Computed values

crystal & space group & system & theory & surface ionization potential (IP) [eV] & lab value \\
\hline
ZnO & R3m & (11-20) surface, 9.7 Å film & HISS & 7.45 & ZnO (P63mc): surface ionisation energy = 7.92 eV \\